First-principles data

* UPdSn (P6₃/mmc): optB86b-vdW cell volume (6 atoms) 121.6 Å³
* CsUO₃Cl (P2₁/m): PBE cell volume V 290.9 Å³, number of atoms in the cell 12, volume per atom 24.24 Å³
* Zr₄GaSnC₂ (P6̄m2): AM05 cell volume (8 atoms) 136.6 Å³, volume per atom 17.08 Å³
* BiBr₃ (C2/m): rVV10 unit cell volume (16 atoms) 569.3 Å³
* Ca₂CdCuGa₆ (C222): PET-MAD-S 1.6 (machine-learned potential) unit cell volume (Z = 2) 389.5 Å³, volume per atom 19.47 Å³
* Cd₃SeTe₂ (Imm2): PBEsol unit cell volume 386.2 Å³, number of formula units Z 2
* Al₉Ga₃N₂ (P3̄m1): SevenNet-l3i5 (machine-learned potential) unit cell volume 214.0 Å³, number of atoms in the cell 14
* Zr3Ge3Ta2C2 (Fmmm): HISS conventional cell volume (Z = 4) 656.4 Å³